compound; symmetry; experimental value; method; result
monoclinic IrPd3Ag3O8; C2/m, no. 12; -; DFT-r2SCAN; "energy above the convex hull 76 meV per atom; energy of cohesion 3.85 eV per atom; Fermi-level density of states 0.21 per eV per atom; band-structure Sommerfeld coefficient γ_band 7.3 mJ/(mol K²); D_calc 7.77 g/cm^3; formation energy with SOC -0.474 eV per atom"
monoclinic V3Nb2Si4; P21/c, no. 14; -; DFT-r2SCAN; "energy above the convex hull 0.0 meV per atom; energy of cohesion 5.71 eV per atom; Fermi-level density of states 0.69 per eV per atom; band-structure Sommerfeld coefficient γ_band 14.58 mJ/(mol K²); D_calc 5.97 g/cm^3"
NiPdAu2Bi6; P21/c; -; r²SCAN+rVV10; "energy above the convex hull 52 meV per atom; energy of cohesion 3.25 eV per atom; Fermi-level density of states 0.46 per eV per atom; band-structure Sommerfeld coefficient γ_band 10.9 mJ/(mol K²); D_calc 12.25 g/cm^3; formation energy with SOC 0.031 eV per atom"
triclinic Ge13Si16P3; P1, no. 1; -; DFT-r2SCAN; "energy above the convex hull 96 meV per atom; energy of cohesion 4.16 eV per atom; Fermi-level density of states 0.22 per eV per atom; band-structure Sommerfeld coefficient γ_band 16.6 mJ/(mol K²); D_calc 3.70 g/cm^3"
tetragonal Zn5TiSc4; P4/mmm, no. 123; -; DFT-r2SCAN; "energy above the convex hull 13 meV per atom; energy of cohesion 3.18 eV per atom; Fermi-level density of states 0.67 per eV per atom; band-structure Sommerfeld coefficient γ_band 15.7 mJ/(mol K²); D_calc 5.16 g/cm^3"
orthorhombic Al8Zn3Sr3; Immm, no. 71; -; DFT-r2SCAN; "energy above the convex hull 119 meV per atom; energy of cohesion 2.95 eV per atom; Fermi-level density of states 0.37 per eV per atom; band-structure Sommerfeld coefficient γ_band 12.2 mJ/(mol K²); D_calc 3.76 g/cm^3"
orthorhombic CoSmGe2; Cmcm, no. 63; -; DFT-r2SCAN; "energy above the convex hull 0.0 meV per atom; Fermi-level density of states 0.44 per eV per atom; band-structure Sommerfeld coefficient γ_band 4.20 mJ/(mol K²); D_calc 8.18 g/cm^3"
orthorhombic RhBaAs2; Fmm2, no. 42; -; DFT-r2SCAN; "energy above the convex hull 62 meV per atom; energy of cohesion 4.22 eV per atom; Fermi-level density of states 0.55 per eV per atom; band-structure Sommerfeld coefficient γ_band 5.12 mJ/(mol K²); D_calc 6.66 g/cm^3"
Rh2Ge; Fm-3m; Rh2Ge (Pnma): density 11.2 g/cm³ (calculated from X-ray cell); DFT-r2SCAN; "energy above the convex hull 60 meV per atom; energy of cohesion 5.33 eV per atom; Fermi-level density of states 0.59 per eV per atom; band-structure Sommerfeld coefficient γ_band 4.17 mJ/(mol K²); D_calc 9.97 g/cm^3"
hexagonal Cd2PdMg6; P-62m, no. 189; -; DFT-r2SCAN; "energy above the convex hull 0.0 meV per atom; energy of cohesion 2.08 eV per atom; Fermi-level density of states 0.34 per eV per atom; band-structure Sommerfeld coefficient γ_band 7.11 mJ/(mol K²); D_calc 4.33 g/cm^3"
rhombohedral GaCo4Mn2Si; R-3m, no. 166; -; DFT-r2SCAN; "energy above the convex hull 0.0 meV per atom; energy of cohesion 4.47 eV per atom; Fermi-level density of states 0.40 per eV per atom; band-structure Sommerfeld coefficient γ_band 7.44 mJ/(mol K²); D_calc 8.27 g/cm^3"
hexagonal Nb4ZrS8; P63/mmc, no. 194; -; DFT-r2SCAN; "energy above the convex hull 0.0 meV per atom; energy of cohesion 5.70 eV per atom; Fermi-level density of states 0.05 per eV per atom; band-structure Sommerfeld coefficient γ_band 1.6 mJ/(mol K²); D_calc 4.76 g/cm^3"
orthorhombic CuRh4Mn3; Pmmm, no. 47; -; DFT-r2SCAN; "energy above the convex hull 29 meV per atom; energy of cohesion 4.71 eV per atom; Fermi-level density of states 1.02 per eV per atom; band-structure Sommerfeld coefficient γ_band 19.20 mJ/(mol K²); D_calc 9.80 g/cm^3"
tetragonal Ir4FeLa2P3; P-4m2, no. 115; -; DFT-r2SCAN; "energy above the convex hull 49 meV per atom; energy of cohesion 6.10 eV per atom; Fermi-level density of states 0.31 per eV per atom; band-structure Sommerfeld coefficient γ_band 7.3 mJ/(mol K²); D_calc 11.65 g/cm^3; formation energy with SOC -0.972 eV per atom"
orthorhombic Au10SrBa; Pmmm, no. 47; -; DFT-r2SCAN; "energy above the convex hull 0.0 meV per atom; energy of cohesion 3.66 eV per atom; Fermi-level density of states 0.38 per eV per atom; band-structure Sommerfeld coefficient γ_band 10.7 mJ/(mol K²); D_calc 13.95 g/cm^3; formation energy with SOC -0.491 eV per atom"
Pt3Ga2S2; R-3m; -; DFT-r2SCAN; "energy above the convex hull 284 meV per atom; energy of cohesion 4.46 eV per atom; Fermi-level density of states 0.32 per eV per atom; band-structure Sommerfeld coefficient γ_band 5.32 mJ/(mol K²); D_calc 10.81 g/cm^3; formation energy with SOC -0.355 eV per atom"
tetragonal CuPd9Mn2; P4/mmm, no. 123; -; DFT-r2SCAN; "energy above the convex hull 12 meV per atom; energy of cohesion 4.20 eV per atom; Fermi-level density of states 0.87 per eV per atom; band-structure Sommerfeld coefficient γ_band 24.6 mJ/(mol K²); D_calc 10.71 g/cm^3"
tetragonal Nb2ZrHfSi2; I4mm, no. 107; -; DFT-r2SCAN; "energy above the convex hull 19 meV per atom; energy of cohesion 6.48 eV per atom; Fermi-level density of states 0.45 per eV per atom; band-structure Sommerfeld coefficient γ_band 6.36 mJ/(mol K²); D_calc 7.91 g/cm^3; formation energy with SOC -0.771 eV per atom"
orthorhombic Pd4La3Ca3; Amm2, no. 38; -; DFT-r2SCAN; "energy above the convex hull 20 meV per atom; energy of cohesion 4.10 eV per atom; Fermi-level density of states 0.73 per eV per atom; band-structure Sommerfeld coefficient γ_band 17.2 mJ/(mol K²); D_calc 5.96 g/cm^3"
trigonal Ga2Pd2ScAc; P-3m1, no. 164; -; DFT-r2SCAN; "energy above the convex hull 0.0 meV per atom; energy of cohesion 4.46 eV per atom; Fermi-level density of states 0.69 per eV per atom; band-structure Sommerfeld coefficient γ_band 9.72 mJ/(mol K²); D_calc 8.24 g/cm^3; formation energy with SOC -0.887 eV per atom"
orthorhombic Cu5Pt6As; Immm, no. 71; -; DFT-r2SCAN; "energy above the convex hull 35 meV per atom; energy of cohesion 4.90 eV per atom; Fermi-level density of states 0.37 per eV per atom; band-structure Sommerfeld coefficient γ_band 10.4 mJ/(mol K²); D_calc 15.73 g/cm^3; formation energy with SOC -0.174 eV per atom"
hexagonal Zr5BSb3; P63/mcm, no. 193; -; DFT-r2SCAN; "energy above the convex hull 0.0 meV per atom; energy of cohesion 5.59 eV per atom; Fermi-level density of states 0.31 per eV per atom; band-structure Sommerfeld coefficient γ_band 6.66 mJ/(mol K²); D_calc 7.64 g/cm^3; formation energy with SOC -0.891 eV per atom"
tetragonal Al2Cu4La; I4/mmm, no. 139; -; DFT-r2SCAN; "energy above the convex hull 37 meV per atom; energy of cohesion 4.13 eV per atom; Fermi-level density of states 0.40 per eV per atom; band-structure Sommerfeld coefficient γ_band 6.58 mJ/(mol K²); D_calc 6.76 g/cm^3"
Ni3Sb2Se2; C2/m; -; DFT-r2SCAN; "energy above the convex hull 46 meV per atom; energy of cohesion 3.71 eV per atom; Fermi-level density of states 0.60 per eV per atom; band-structure Sommerfeld coefficient γ_band 9.87 mJ/(mol K²); D_calc 7.66 g/cm^3; formation energy with SOC -0.260 eV per atom"